DFT results

formula, symmetry, functional, result
orthorhombic ytterbium ferrite, -, r2SCAN+D4, unit cell volume 217.4 Å³; number of atoms in the cell 20
GdGe39AsSe32S7, P1, r²SCAN, unit cell volume (Z = 1) 1974 Å³
Eu₃GeO, Imma, r²SCAN, unit cell volume 474.0 Å³; number of formula units Z 4; volume per atom 23.70 Å³
CoCu₂Al₂, I4/mmm, EAM (force field), unit cell volume (Z = 2) 137.2 Å³
wolframite indium niobate, -, GGA-PBEsol, unit cell volume 144.5 Å³; number of atoms in the cell 12
AuN₂Se, P1̄, r2SCAN+D3(BJ), unit cell volume (Z = 2) 182.1 Å³
HfZr₃Mo₆Cr₂, R3m, MACE-MPA-0 (machine-learned potential), unit cell volume (hexagonal axes) 627.9 Å³; number of formula units Z 3
LaCuZn₂, Cmcm, r²SCAN, unit cell volume (Z = 4) 303.5 Å³
Nb₃MoNi₂Cu₂, P4mm, GGA-PBEsol, unit cell volume 113.3 Å³; number of formula units Z 1
Ca₆PdIn₅, Immm, r²SCAN, unit cell volume (24 atoms) 649.7 Å³
Zr₃₃Pd₂Au₁₀C₃₀, P3, r²SCAN, unit cell volume (75 atoms) 1063 Å³
Ga₂CrO₅, Cmcm, PBE+U, unit cell volume (32 atoms) 360.6 Å³
BaAg₂Ga₂, I4/mmm, r2SCAN+SOC, unit cell volume 234.2 Å³; number of formula units Z 2; volume per atom 23.42 Å³
TaAu₅, P4/mmm, r²SCAN, unit cell volume (6 atoms) 104.9 Å³; volume per atom 17.48 Å³
Sr4TeS3, Pm-3m, r²SCAN, unit cell volume 242.8 Å³; number of atoms in the cell 8
ordered Ba₀.₅Sr₀.₅PdTe, Pc, GGA-PBEsol, unit cell volume 328.8 Å³; number of atoms in the cell 12
Ag₇Cu₂, P3̄m1, r²SCAN, unit cell volume 144.8 Å³; number of atoms in the cell 9
Ti₃VC₃N, R3m, GGA-PBEsol, unit cell volume (hexagonal axes) 226.3 Å³; number of formula units Z 3
Sb₄SiTe₇, P3̄m1, r2SCAN+D4, unit cell volume 377.8 Å³; number of formula units Z 1
C₄H₁₂Br₆O₄Ta₂, P1̄, rVV10, unit cell volume (Z = 1) 410.2 Å³
Ca₂Cu₂ZnO₂S₂, I4/mmm, MACE-MPA-0 (machine-learned potential), unit cell volume 266.7 Å³; number of atoms in the cell 18
NaGaTe₂, I4̄2d, SCAN, unit cell volume (16 atoms) 537.0 Å³
LiCrTcO₄, Cmc2₁, r2SCAN+U, unit cell volume 563.9 Å³; number of atoms in the cell 56
caesium cadmium bromide, P6₃/mmc, PET-MAD-S 1.6 (machine-learned potential), unit cell volume (10 atoms) 350.8 Å³